First-principles data

intermetallic TiTaNb2 [Fm-3m] by DFT (r2SCAN) -> unit cell volume 284.0 Å³, number of atoms in the cell 16
intermetallic SmMnGa [P4/nmm] by DFT-PBEsol -> cell volume V 121.3 Å³, number of formula units Z 2
hafnium nickel phosphide HfNi2P2 [P-3m1] by DFT (r2SCAN) -> conventional cell volume (5 atoms) 70.50 Å³
MnCrAl2O4Cl4 [Fmm2] by r2SCAN+rVV10 -> cell volume (Z = 4) 735.9 Å³
intermetallic Fe4CoIr3 [P4/mmm] by DFT-PBE -> unit-cell volume 104.4 Å³, number of formula units Z 1
Cd3ZnS3Te [R3m] by hybrid DFT (HSE06) -> volume of the conventional unit cell (hexagonal axes, 24 atoms) 629.2 Å³
SiGe [I-4m2] by PET-MAD-S 1.6 (machine-learned potential) -> conventional cell volume 67.63 Å³, number of formula units Z 2, volume per atom 16.91 Å³
CdZn5Se4Te2 [P31m] by DFT (r2SCAN) -> conventional cell volume (12 atoms) 305.0 Å³, volume per atom 25.41 Å³
KNaHg2Sb2Te6 [Pmn21] by r2SCANh -> unit cell volume 919.2 Å³, number of formula units Z 2
indium bismuth oxide In31Bi29O [P1] by r2SCAN+rVV10 -> conventional cell volume (Z = 1) 1835 Å³
LiTiRhGe [F-43m] by MS2 -> unit cell volume (Z = 4) 216.7 Å³
SnSiO3 [Cmcm] by vdW-DF (remark: doubtful: it relaxed to a cell whose proportions differ from the given one's by over 8%) -> unit cell volume (20 atoms) 242.8 Å³
intermetallic NbAuSn2 [P-1] by DFT (r2SCAN) -> conventional cell volume 1557 Å³, number of atoms in the cell 72, volume per atom 21.62 Å³
K4Na3LiS2Se2 [Fmm2] by DFT (r2SCAN) -> unit cell volume 1262 Å³, number of formula units Z 4
PbSiO4 [Cmmm] by DFT-PBE -> unit cell volume (Z = 2) 134.0 Å³
MgSiO3 [C2/m] by DFT-PBE -> unit cell volume (20 atoms) 188.0 Å³
strontium zirconium titanium oxide Sr2ZrTiO6 [P4/mmm] by rigid-ion Morse (force field) -> unit cell volume 132.1 Å³, number of formula units Z 1, volume per atom 13.21 Å³
indium gallium aluminum arsenide In2GaAlAs4 [Pmm2] by PET-OMat-S (machine-learned potential) -> unit-cell volume (8 atoms) 212.2 Å³
intermetallic Sr2Pd2Au15 [R-3m] by DFT (r2SCAN) -> volume of the unit cell (hexagonal axes, Z = 3) 1117 Å³
titanium ruthenium phosphide TiRu2P3 [Pmn2_1] by r2SCAN+rVV10 -> unit-cell volume (48 atoms) 678.7 Å³
ZrCl3 [P63/mcm] by DFT (LDA) -> unit-cell volume 190.4 Å³, number of formula units Z 2
NiFe [C2/m] by MEAM (force field) -> cell volume V 92.19 Å³, number of formula units Z 4
Cu2Sn3SiN4 [P3] by r2SCAN+rVV10 -> unit-cell volume 277.4 Å³, number of formula units Z 2
pyrochlore Lu2V2O7 [Fd-3m] by hybrid DFT (HSE06) -> unit cell volume 968.0 Å³, number of formula units Z 8